Simulation summary

crystal  symmetry  case  method  result
ZnCrO4 (zinc chromate(VI))  Cmcm  -  r2SCAN meta-GGA  elastic constant C11 220 GPa; elastic constant C12 64.1 GPa; elastic constant C13 60.0 GPa; elastic constant C22 119 GPa; elastic constant C23 39.6 GPa; elastic constant C33 104 GPa
Ag2IrBa5  C2/c  iridium-193 Mössbauer spectra  r2SCAN meta-GGA  isomeric shift of iridium referred to Ir metal 3.19 mm/s
CuCa2Ge2  C2/m  Hf at the Ca position (Hf_Ca) (11-fold site), 1 in 12  GGA-PBEsol  substitutional energy 0.47 eV
B2S3  Imm2  temperature: 300  Boltzmann equation in r2SCAN  orientationally averaged κ_lat at 300 K from r2SCAN 52.5 W m-1 K-1; lowest directional κL at 300 K (r2SCAN, phonon BTE) 39.08 W m-1 K-1; max/min LTC anisotropy at 300 K (DFT-r2SCAN + BTE) 1.91; ⟨Γ/ω⟩ (phonon BTE, r2SCAN, 300 K) 0.50 %; relative coherence contribution to the lattice thermal conductivity at 300 K (BTE, r2SCAN) 0.28 %
GaCr3C2  P6_3/mmc  -  r2SCAN meta-GGA  ε1 at 633 nm 3.7; Im(ε) at 633 nm 17
AlP/HgMgS (Hg fraction 0.125) heterojunction, coherently strained to (110)-oriented AlP0.875Sb0.125  -  -  HSE06+SOC  VBO (AlP − Hg0.125Mg0.875S) 1.22 eV; calculated energy gap of AlP 2.16 eV; calculated energy gap of Hg0.125Mg0.875S 3.38 eV
Ti2CSb  P6_3/mmc  -  PET-OMat-S (machine-learned potential)  ΔEf -0.71 eV atom⁻¹
SnBe2SiAs4  I-4  Cr at the Sn position (Cr_Sn)  r2SCAN with HSE06 band edges  ZPL position for hole capture by a center of charge -1 0.69 eV; lattice relaxation energy for hole capture by the -1 charge state 0.14 eV; average phonon energy for hole capture in charge state -1 31 meV; lower bound on the Huang–Rhys factor S for hole capture in charge state -1 4.5; classical barrier ΔEb for non-radiative hole capture in the -1 charge state 0.54 eV; emission peak energy for radiative hole capture in charge state -1 0.55 eV
Cs2WSe4  Pnma  (210) surface  r2SCAN+rVV10  specific surface energy 0.24 J/m²
Ga3CoY  Pm-3m  -  r2SCAN meta-GGA  Im ε_inter at ħω = 0.5 eV 54; Im ε_inter at ħω = 0.75 eV 48; Im ε_inter at ħω = 1 eV 37; Im ε_inter at ħω = 1.25 eV 28; Im ε_inter at ħω = 1.5 eV 26; Im ε_inter at ħω = 2 eV 28
ZrCuKTe2Se  Cmcm  -  r2SCAN+rVV10  Im ε_inter at ħω = 3 eV 4.5; Im ε_inter at ħω = 5 eV 7.1
Nb2Ba4TeO12  R3m  O interstitial (O_i)  HSE06 hybrid DFT  E(+3/+1) - E_VBM 0.68 eV; E_CBM - E(+3/+1) 3.75 eV; E(+1/0) - E_VBM 1.08 eV; donor ionization energy (+1/0) 3.35 eV; E(0/−2) - E_VBM 2.47 eV; E_CBM - E(0/−2) 1.96 eV